compound; symmetry; theory; lightness in the CIE L*a*b* color space; CIELAB red-green coordinate a*; b* coordinate in CIELAB colour space; chroma C*
monoclinic ordered Ta₂.₅Nb₂.₅Rh; C2/m; r²SCAN; 84; 0.00; 5; 5
PdAuZn6; P4/mmm; r²SCAN; 88; 2; 3; 3
tetragonal Ba₂GaAl₄Si₃; P-4m2; r²SCAN; 79; -2; 0.00; 2
Ba3Pt7B2; R-3m; r²SCAN; 74; 3; 2; 3
tetragonal Sr₂MgGa₄Sn₃; P-4m2; r²SCAN; 82; 2; 0.00; 2
tetragonal Mg₃Rh₄Al; P4/mmm; r²SCAN; 79; 1; 3; 4
Ba2PdAu; P21/m; r²SCAN; 71; 1; 1; 1
tetragonal TmTiGe; P4/nmm; r²SCAN; 74; 1; -5; 5
orthorhombic Pd₃Bi₂P; Cmcm; r²SCAN; 83; -3; 3; 4
tetragonal Cu₂Al; I4/mmm; r²SCAN; 77; 16; 3; 16
YRu; P63/mmc; r²SCAN; 78; 1; -4; 4
cubic Pt₇Sn; Fm-3m; r²SCAN; 85; -1; 5; 5
monoclinic Zr₆Pd₅Au; C2/m; r²SCAN; 78; 1; 15; 15
tetragonal Sr₄Pd₃Bi₈; P-4m2; r2SCAN+rVV10; 81; -3; 23; 23
orthorhombic MgRhGe₂; Cmcm; r²SCAN; 78; 0.00; 3; 3
SrIr3Ge2; P6/mmm; r²SCAN; 83; -7; 13; 14
orthorhombic MgIn₂Sn₃; Cmmm; r²SCAN; 92; 0.00; 1; 1
monoclinic PdCuZn₆; C2/m; r²SCAN; 85; 3; 6; 7
cubic RhPtSi; F-43m; r²SCAN; 82; -4; 1; 4
hexagonal Ni₅CuZn₃; P-62m; r²SCAN; 81; 0.00; 13; 13
hexagonal TmMnGe; P-62m; r²SCAN; 75; -2; 4; 5
orthorhombic ordered Hf₁.₅Zr₀.₅Si; Fmm2; r²SCAN; 75; 1; 2; 2
tetragonal SrPdAuGe₂; I-4m2; r²SCAN; 73; 4; 3; 4
hexagonal Y₃InO; P6₃/mmc; r²SCAN; 72; -1; 3; 3